[r2SCAN] antifluorite dipotassium sulfide: volume of the unit cell (12 atoms) = 406.5 Å³
[r²SCAN+U] MnBO3 (R-3): unit cell volume (hexagonal axes) = 275.1 Å³, number of atoms in the cell = 30, volume per atom = 9.170 Å³
[TM] HfIr₉Ti₂ (P3̄m1, trigonal): unit cell volume = 173.8 Å³, number of formula units Z = 1
[r2SCAN] H₈Mg₃Os (P3̄m1, trigonal): volume of the conventional unit cell (Z = 1) = 105.1 Å³
[SevenNet-0 (machine-learned potential)] Ba₂Bi₂O₂Te₃ (C2/m, monoclinic): volume of the conventional unit cell (18 atoms) = 565.6 Å³
[PBE+D3(BJ)] MoReSTe₃ (P3m1, trigonal): cell volume V (6 atoms) = 129.8 Å³
[PET-OMAD-S (machine-learned potential)] HfGeO4 (Cmmm): volume of the unit cell = 131.0 Å³, number of atoms in the cell = 12, volume per atom = 10.92 Å³
[PBEsol] ordered Sn₀.₂Si₀.₈C (P3m1, trigonal): volume of the conventional unit cell (10 atoms) = 113.8 Å³
[WC] BaSr3Pd (I4mm): cell volume V = 418.0 Å³, number of formula units Z = 2, volume per atom = 41.80 Å³
[r2SCAN] Ir₂P₂Pr (P4/nmm, tetragonal): unit-cell volume (10 atoms) = 167.3 Å³
[PET-MAD-S 1.6+D3(BJ) (machine-learned potential)] 21R-carborundum: volume of the conventional unit cell (hexagonal axes, Z = 21) = 430.1 Å³
[r2SCAN] NbPS (Immm, orthorhombic): unit cell volume = 196.2 Å³, number of atoms in the cell = 12
[r2SCAN] Ruddlesden-Popper caesium tetrachlorocadmate: cell volume = 477.7 Å³, number of atoms in the cell = 14
[r2SCAN] DyZn₁₂ (I4/mmm, tetragonal): cell volume V (Z = 2) = 391.3 Å³, volume per atom = 15.05 Å³
[rVV10] HSe₂Y (P2₁/m, monoclinic): conventional cell volume = 194.8 Å³, number of atoms in the cell = 8
[PBE] ordered Mg₀.₅Zn₀.₅S (Pna2₁, orthorhombic): unit cell volume (16 atoms) = 346.2 Å³
[PBE] CNTi₂ (P4/mmm, tetragonal): conventional cell volume (Z = 1) = 39.52 Å³, volume per atom = 9.879 Å³
[r2SCAN] Pd₄Sb (R3̄m, rhombohedral): unit cell volume (hexagonal axes) = 958.2 Å³, number of formula units Z = 12, volume per atom = 15.97 Å³
[MACE-MPA-0 (machine-learned potential)] TiPd2Mg (P4/mmm): volume of the unit cell (4 atoms) = 65.13 Å³
[PBEsol] Mg2AgGaS4 (Fmm2): unit-cell volume (32 atoms) = 694.6 Å³, volume per atom = 21.71 Å³
[LDA] GaY (Cmcm, orthorhombic): cell volume V = 179.4 Å³, number of atoms in the cell = 8
[PET-MAD-S 1.6 (machine-learned potential)] elpasolite (dipotassium sodium aluminum hexafluoride): volume of the conventional unit cell = 527.7 Å³, number of atoms in the cell = 40
[MACE-MPA-0+D3(BJ) (machine-learned potential)] GeCO4 (C2): unit cell volume (Z = 4) = 343.8 Å³, volume per atom = 14.33 Å³
[r2SCAN] 211 MAX phase AlCTi₂: volume of the unit cell = 110.8 Å³, number of atoms in the cell = 8, volume per atom = 13.85 Å³
[revPBE] B20 GaPd: unit-cell volume = 124.5 Å³, number of formula units Z = 4
[MACE-MPA-0 (machine-learned potential)] Co₂SnZr₂ (Cmmm, orthorhombic): cell volume V (Z = 2) = 177.5 Å³
[r2SCAN] Be₂O₄Ti (Fdd2, orthorhombic): unit-cell volume = 469.3 Å³, number of formula units Z = 8, volume per atom = 8.380 Å³
[PBE] Cu₂P₄Sr (I4/mmm, tetragonal): conventional cell volume (14 atoms) = 263.8 Å³
[HSE06] LiLuNiGe (F-43m): volume of the conventional unit cell = 236.5 Å³, number of atoms in the cell = 16
[r2SCAN] AlMnMoRu (F4̄3m, cubic): unit cell volume = 225.8 Å³, number of atoms in the cell = 16
[PBEsol] AgIn₆Pt₃ (P3̄m1, trigonal): unit cell volume = 202.3 Å³, number of formula units Z = 1
[r²SCAN+rVV10] AuBi (P4/mmm, tetragonal): unit cell volume = 46.49 Å³, number of formula units Z = 1